C at an interstitial site in hexagonal ordered Ni2Ge0.5Si0.5 (space group No. 189) was studied in r2SCAN meta-GGA, where its binding energy for single-C insertion equals -2.43 eV, its change in cell volume induced by one extra carbon atom equals 9.4 Å³ and its ΔM_tot of the cell on adding one C atom equals 0.00 μB.